DFT results

We ran r2SCAN meta-GGA on Hf2TaPt9 (space group P4/mmm) and found that its volume is 16 Å³/atom.